{"compound": "KSrBiCl6", "space_group": "P-31c", "method": "r²SCAN+rVV10", "F_vib(50 K) [meV/atom]": 21, "F_vib(100 K) [meV/atom]": 14, "F_vib(200 K) [meV/atom]": -14, "F_vib(298 K) [meV/atom]": -54, "F_vib(600 K) [meV/atom]": -219, "F_vib(1000 K) [meV/atom]": -498}
{"compound": "Ba(ClO₃)₂·H₂O", "space_group": "#15", "method": "r2SCAN meta-GGA", "F_vib(50 K) [meV/atom]": 112, "F_vib(100 K) [meV/atom]": 109, "F_vib(200 K) [meV/atom]": 96, "F_vib(298 K) [meV/atom]": 77, "F_vib(600 K) [meV/atom]": -14, "F_vib(1000 K) [meV/atom]": -185}
{"compound": "Zr₅Ge₄", "space_group": "#92", "method": "r2SCAN meta-GGA", "F_vib(50 K) [meV/atom]": 32, "F_vib(100 K) [meV/atom]": 29, "F_vib(200 K) [meV/atom]": 12, "F_vib(298 K) [meV/atom]": -16, "F_vib(600 K) [meV/atom]": -144, "F_vib(1000 K) [meV/atom]": -374}
{"compound": "CaAsP", "space_group": "C2", "method": "r2SCAN meta-GGA", "F_vib(50 K) [meV/atom]": 35, "F_vib(100 K) [meV/atom]": 32, "F_vib(200 K) [meV/atom]": 16, "F_vib(298 K) [meV/atom]": -12, "F_vib(600 K) [meV/atom]": -137, "F_vib(1000 K) [meV/atom]": -362}
{"compound": "MgCdTeSe", "space_group": "#9", "method": "r²SCAN+rVV10", "F_vib(50 K) [meV/atom]": 25, "F_vib(100 K) [meV/atom]": 19, "F_vib(200 K) [meV/atom]": -6, "F_vib(298 K) [meV/atom]": -43, "F_vib(600 K) [meV/atom]": -198, "F_vib(1000 K) [meV/atom]": -463}
{"compound": "NiAs-type CoSe", "space_group": "#194", "method": "r2SCAN meta-GGA", "F_vib(50 K) [meV/atom]": 28, "F_vib(100 K) [meV/atom]": 24, "F_vib(200 K) [meV/atom]": 4, "F_vib(298 K) [meV/atom]": -27, "F_vib(600 K) [meV/atom]": -166, "F_vib(1000 K) [meV/atom]": -410}
{"compound": "La3MnGaSe7", "space_group": "P63", "method": "r²SCAN+rVV10", "F_vib(50 K) [meV/atom]": 24, "F_vib(100 K) [meV/atom]": 18, "F_vib(200 K) [meV/atom]": -6, "F_vib(298 K) [meV/atom]": -41, "F_vib(600 K) [meV/atom]": -194, "F_vib(1000 K) [meV/atom]": -456}
{"compound": "Sr₂BN₂Br", "space_group": "#166", "method": "r2SCAN meta-GGA", "F_vib(50 K) [meV/atom]": 65, "F_vib(100 K) [meV/atom]": 61, "F_vib(200 K) [meV/atom]": 45, "F_vib(298 K) [meV/atom]": 20, "F_vib(600 K) [meV/atom]": -94, "F_vib(1000 K) [meV/atom]": -299}